The (111) surface of Ca4LaBi3O in P4/mmm was studied in r2SCAN, where its surface energy γ equals 0.74 J m⁻².
A (1 1 1)-oriented surface of Mo5B6 in No. 65 was studied in r2SCAN, where its surface energy γ equals 2.29 J m⁻².
A (0 1 0)-oriented surface of Al2Si2O7 in No. 14 (4.7 Å film) was studied in rigid-ion Morse (force field), where its surface energy γ equals 1.41 J m⁻².
A (1 0 0)-oriented surface of SrMgPd2Ga in No. 119 (4.2 Å film) was studied in PBEsol, where its surface energy γ equals 0.93 J m⁻².
The (0001) surface of CaLa3Rh4O14 in R-3m was studied in r2SCAN, where its surface energy γ equals 1.07 J m⁻².
A (3 1 0)-oriented surface of InGa2N3 in No. 36 (terminated by InGa2N2 over N) was studied in r2SCAN, where its surface energy γ equals 1.69 J m⁻².
A (1 7 0)-oriented surface of CaPdSn2 in No. 63 was studied in r2SCAN, where its surface energy γ equals 0.67 J m⁻².
A (1 0 0)-oriented surface of Fe2Pt2Pd5 in No. 12 (8.2 Å film) was studied in PBEsol, where its surface energy γ equals 2.19 J m⁻².
A (0 1 0)-oriented surface of ordered BeSe0.25S0.75 in No. 31 was studied in r2SCAN, where its surface energy γ equals 0.58 J m⁻².
A (0 0 1)-oriented surface of Ba2Mg3Si4 in No. 12 (terminated by Si over Ba) was studied in r2SCAN, where its surface energy γ equals 0.62 J m⁻².
A (1 0 0)-oriented surface of ScBiO3 in No. 62 (5.8 Å film) was studied in HSE06, where its surface energy γ equals 0.77 J m⁻².
Within r2SCAN, a (1 1 0)-oriented surface of Co3B (tricobalt boride) in No. 62 (terminated by CoB over 4 Co) is found to have a surface energy γ of 2.54 J m⁻².
The (20-21) surface of ThRhGa in P-62m was studied in r2SCAN, where its surface energy γ equals 1.36 J m⁻².
Within r2SCAN, the (010) surface of NaCa2IO6 in P21/c (ending in O over O) is found to have a surface energy γ of 1.02 J m⁻².
Within r2SCAN, the (001) surface of Ba6Bi2Te3O18 in Immm (ending in 2 O over BiTeO2) is found to have a surface energy γ of 0.86 J m⁻².
A (0 6 1)-oriented surface of CsMoReO7 in No. 9 was studied in r2SCAN+U+rVV10 (remark: perhaps lowered by a distortion), where its surface energy γ equals 0.60 J m⁻².
Within AM05, a (0 0 1)-oriented surface of Y2Te3 (diyttrium tritelluride) in No. 70 (12.9 Å film) (remark: doubtful: it includes the strain energy of another functional's geometry) is found to have a surface energy γ of 0.37 J m⁻².
Within PBEsol, a (1 0 0)-oriented surface of Ga4GeSb2Te in No. 121 (6.0 Å film) is found to have a surface energy γ of 0.59 J m⁻².
Within r2SCAN+rVV10, the (100) surface of Cu2ZnSnTe2Se2 in C2 (ending in half a plane of Cu over TeSe) is found to have a surface energy γ of 0.45 J m⁻².
A (0001)-oriented surface of Ru (elemental ruthenium) in No. 166 (4.3 Å film) was studied in HSE06 (remark: doubtful: it includes the strain energy of another functional's geometry), where its surface energy γ equals 2.76 J m⁻².
Within r2SCAN+rVV10, a (0 2 1)-oriented surface of CsAgBr2 in No. 63 (terminated by Br over Ag) is found to have a surface energy γ of 0.38 J m⁻².
The (211) surface of FeB-type MnB in Pnma was studied in r2SCAN, where its surface energy γ equals 2.68 J m⁻².
A (0 1 1)-oriented surface of RbH2PO3 (rubidium dihydrogen phosphite) in No. 14 (terminated by H over H2O4) was studied in r2SCAN, where its surface energy γ equals 0.21 J m⁻².
Within r2SCAN+rVV10, a (10-17)-oriented surface of SrThAsP in No. 160 is found to have a surface energy γ of 1.01 J m⁻².
Within PET-MAD-S 1.6 (machine-learned potential), a (11-20)-oriented surface of Ta2NbSiC4 in No. 156 (8.2 Å film) is found to have a surface energy γ of 2.18 J m⁻².
Within r2SCAN, the (100) surface of TiCo in Pnma (10.4 Å film) is found to have a surface energy γ of 2.47 J m⁻².
A (1 0 -2)-oriented surface of ScSe3 in No. 11 was studied in r2SCAN+rVV10, where its surface energy γ equals 0.27 J m⁻².
A (1 0 0)-oriented surface of Nb5In2 in No. 12 (5.0 Å film) was studied in r2SCAN+SOC (remark: doubtful: it includes the strain energy of another functional's geometry), where its surface energy γ equals 2.00 J m⁻².
A (2 0 -1)-oriented surface of NbCl4 (niobium(IV) chloride) in No. 12 (terminated by 3 Cl over Cl) was studied in r2SCAN+rVV10, where its surface energy γ equals 0.12 J m⁻².
A (1 1 0)-oriented surface of Cu2ZnSiSeS3 in No. 7 was studied in r2SCAN, where its surface energy γ equals 0.37 J m⁻².
The (211) surface of GdRu4Sn4Sb2 in I-42m was studied in r2SCAN, where its surface energy γ equals 1.41 J m⁻².
Within r2SCAN+U, a (10-14)-oriented surface of Ti2V4O9 in No. 165 is found to have a surface energy γ of 1.60 J m⁻².